Simulation summary

According to SevenNet-l3i5 (machine-learned potential), Nb₃VO₈ (space group Pmmm) (remark: without LO-TO splitting) has a highest phonon wavenumber at q = 0 (without LO–TO splitting) of 580 cm^-1.
According to r2SCAN+rVV10, CsPr₂Ag₃Te₅ (space group Cmcm) (remark: without LO-TO splitting) has a highest phonon wavenumber at q = 0 (without LO–TO splitting) of 157 cm^-1.
According to PET-OMat-S (machine-learned potential), InGaMgO₄ (space group Imma) (remark: without LO-TO splitting) has a highest phonon wavenumber at q = 0 (without LO–TO splitting) of 609 cm^-1.
According to PET-MAD-S 1.6 (machine-learned potential), La₂TlTe (space group Cmcm) (remark: without LO-TO splitting) has a highest phonon wavenumber at q = 0 (without LO–TO splitting) of 140 cm^-1.
At the r2SCAN+rVV10 level, KLi2(OH)3 (space group P21/m) (remark: without LO-TO splitting) shows a highest phonon wavenumber at q = 0 (without LO–TO splitting) of 3737 cm^-1.
At the GGA-PBEsol level, alpha-Al₄SiC₄ (biaxial ε∥ = +1.5%, (0001) plane) (remark: without LO-TO splitting) shows a highest phonon wavenumber at q = 0 (without LO–TO splitting) of 892 cm^-1.
At the optB88-vdW level, SrCu (space group R3̄m) (remark: without LO-TO splitting) shows a highest phonon wavenumber at q = 0 (without LO–TO splitting) of 183 cm^-1.
At the vdW-DF-cx level, Co₃Sb (space group Pm3̄m) (remark: without LO-TO splitting) shows a highest phonon wavenumber at q = 0 (without LO–TO splitting) of 282 cm^-1.
At the PET-OMat-S (machine-learned potential) level, Ta₃TiMn₈W₄ (space group Pm3̄m) (remark: without LO-TO splitting) shows a highest phonon wavenumber at q = 0 (without LO–TO splitting) of 282 cm^-1.
At the r²SCAN level, BaAuO₂ (space group C2/m) (remark: without LO-TO splitting) shows a highest phonon wavenumber at q = 0 (without LO–TO splitting) of 593 cm^-1.
At the r²SCAN level, Gd3Sc5O12 (space group Ia-3d) (remark: without LO-TO splitting) shows a highest phonon wavenumber at q = 0 (without LO–TO splitting) of 742 cm^-1.
At the PET-MAD-S 1.6 (machine-learned potential) level, InGa₄As₄Sb (space group Imm2) (remark: without LO-TO splitting) shows a highest phonon wavenumber at q = 0 (without LO–TO splitting) of 264 cm^-1.
At the GGA-PBEsol level, TaCu₂In (space group Fm3̄m) (biaxial ε∥ = +2%, (110) plane) (remark: without LO-TO splitting) shows a highest phonon wavenumber at q = 0 (without LO–TO splitting) of 189 cm^-1.
According to GGA-PBEsol, HfNb₂ (space group Cmmm) (lattice fixed to that of TaNb₂) (remark: without LO-TO splitting) has a highest phonon wavenumber at q = 0 (without LO–TO splitting) of 219 cm^-1.
At the AM05 level, CsCl-type PdLi (remark: without LO-TO splitting) shows a highest phonon wavenumber at q = 0 (without LO–TO splitting) of 396 cm^-1.
At the rev-vdW-DF2 level, SrHgIn₂Ge (space group I4mm) (remark: without LO-TO splitting) shows a highest phonon wavenumber at q = 0 (without LO–TO splitting) of 173 cm^-1.
According to r2SCAN+U, BiMnGeO₅ (space group C2/c) (remark: has imaginary modes; without LO-TO splitting) has a highest phonon wavenumber at q = 0 (without LO–TO splitting) of 798 cm^-1.
At the SG4 level, Ba₂MgO₃ (space group P3̄m1) (remark: without LO-TO splitting) shows a highest phonon wavenumber at q = 0 (without LO–TO splitting) of 474 cm^-1.
At the HSE06 level, ScPt₂Zn₃ (space group P6/mmm) (biaxial ε∥ = +0.5%, (0001) plane) (remark: without LO-TO splitting) shows a highest phonon wavenumber at q = 0 (without LO–TO splitting) of 287 cm^-1.
According to GGA-PBEsol, BaSrIrNiO₆ (space group F4̄3m) (remark: without LO-TO splitting) has a highest phonon wavenumber at q = 0 (without LO–TO splitting) of 713 cm^-1.
At the r²SCAN level, LiRhS₄ (space group P2₁/c) (remark: without LO-TO splitting) shows a highest phonon wavenumber at q = 0 (without LO–TO splitting) of 485 cm^-1.
At the r²SCAN level, Mg2Cd3S4Te (space group R3m) (on the lattice of Mg2Zn3S4Te) (remark: without LO-TO splitting) shows a highest phonon wavenumber at q = 0 (without LO–TO splitting) of 467 cm^-1.
At the PET-OMat-S (machine-learned potential) level, RhPt2Zn (space group Cmmm) (-1.5% biaxial strain in the (001) plane) (remark: without LO-TO splitting) shows a highest phonon wavenumber at q = 0 (without LO–TO splitting) of 225 cm^-1.
At the GGA-PBEsol level, AgBO₂ (silver metaborate) (space group C2/m) (remark: without LO-TO splitting) shows a highest phonon wavenumber at q = 0 (without LO–TO splitting) of 1216 cm^-1.